| Compound | Case | Functional | Result | lab value |
|---|---|---|---|---|
| zinc-blende SiGe | 2 GPa | GGA-PBEsol | unit-cell parameter a 5.514 Å; volumetric mass density 3.990 g/cm^3; mean NN distance 2.388 Å; d_min(Si–first shell) 2.388 Å; d_max from Si to its first coordination shell 2.388 Å; volume strain εV -2.292 % | - |
| 3C-SiC | - | GGA-PBEsol | unit-cell parameter a 4.364 Å; volumetric mass density 3.203 g/cm^3; mean NN distance 1.890 Å; d_min(Si–first shell) 1.890 Å; d_max from Si to its first coordination shell 1.890 Å | a = 4.36 Å (3C, 300 K), density = 3.217 g/cm³ (β, zincblende, x-ray) |